DFT results

Within r²SCAN, VRh2Ga [I4/mmm, tetragonal] is found to have a conventional cell volume of 108.9 Å³ and a number of atoms in the cell of 8.
CaGe2 [P63mc, hexagonal] was studied in SevenNet-0 (machine-learned potential), where its cell volume equals 144.5 Å³ and its number of atoms in the cell equals 6.
CsTlO2 [R-3m] was studied in r²SCAN, where its unit cell volume (hexagonal axes) equals 219.7 Å³ and its number of formula units Z equals 3.
Within r²SCAN, CrIrSi2 [Pnma, orthorhombic] is found to have a unit cell volume (16 atoms) of 228.0 Å³.
Within DFT-LDA, MgAg2GeSe4 [I-42m, tetragonal] is found to have a unit cell volume (16 atoms) of 396.3 Å³.
KNO3 [R3m, rhombohedral] was studied in SevenNet-0 (machine-learned potential), where its cell volume (hexagonal axes, Z = 3) equals 245.7 Å³ and its volume per atom equals 16.38 Å³.
Within PET-MAD-S 1.6 (machine-learned potential), Ag7Al3 [P-1, triclinic] is found to have a unit cell volume (Z = 1) of 165.7 Å³ and a volume per atom of 16.57 Å³.
Within DFT-LDA, RbInMo2O8 [P-3m1, trigonal] is found to have a unit-cell volume (12 atoms) of 209.0 Å³ and a volume per atom of 17.42 Å³.
Y3Ga2SnGe [Cm, monoclinic] was studied in r²SCAN+SOC, where its volume of the unit cell equals 327.8 Å³, its number of atoms in the cell equals 14 and its volume per atom equals 23.41 Å³.
MgV2Co3Sb3 [Cc, monoclinic] was studied in r²SCAN, where its unit cell volume equals 590.4 Å³ and its number of formula units Z equals 4.
Within r²SCAN+U, BiCu2O4 [I41/a, tetragonal] is found to have a unit cell volume of 325.1 Å³ and a number of atoms in the cell of 28.
YSc2Al2N5 [R3m, rhombohedral] was studied in GGA-PBEsol, where its cell volume V (hexagonal axes) equals 319.3 Å³ and its number of atoms in the cell equals 30.
Zr6RhAs2 [P-62m, hexagonal] was studied in r²SCAN, where its unit-cell volume (9 atoms) equals 179.6 Å³ and its volume per atom equals 19.96 Å³.
Within r²SCAN+rVV10, NbPd2Te3 [P21/m, monoclinic] is found to have a unit cell volume of 296.3 Å³ and a number of atoms in the cell of 12.
Cs2Cu2SnTe4 [C222, orthorhombic] was studied in r²SCAN+rVV10, where its volume of the unit cell equals 599.8 Å³ and its number of atoms in the cell equals 18.
β-GaS [P63/mmc] was studied in AM05 (remark: it relaxed far from the starting structure), where its cell volume V equals 241.4 Å³ and its number of formula units Z equals 4.
InGaB4As6 [Cm, monoclinic] was studied in GGA-PBEsol, where its unit cell volume equals 405.2 Å³ and its number of formula units Z equals 2.
Ba3BeS4 [I-43m, cubic] was studied in HSE, where its unit cell volume (16 atoms) equals 413.8 Å³.
Within PET-OMat-S (machine-learned potential), Zr3TiN [C2/m, monoclinic] is found to have a unit cell volume (20 atoms) of 367.2 Å³ and a volume per atom of 18.36 Å³.
Within r²SCAN+rVV10, NaBaBe3As3 [P4/nmm, tetragonal] is found to have a unit cell volume (16 atoms) of 297.9 Å³ and a volume per atom of 18.62 Å³.
Within GGA-PBE, TmNiB2 [Pnma] is found to have a unit cell volume of 182.7 Å³ and a number of formula units Z of 4.
Within GGA-PBE, K3CoGe4 [Pmmn, orthorhombic] is found to have a cell volume (Z = 2) of 477.1 Å³.
TiW3S7Te [P3m1, trigonal] was studied in optB86b-vdW, where its cell volume (Z = 1) equals 228.0 Å³ and its volume per atom equals 19.00 Å³.
TaCo2B4 [Immm, orthorhombic] was studied in r²SCAN, where its volume of the conventional unit cell (14 atoms) equals 116.8 Å³.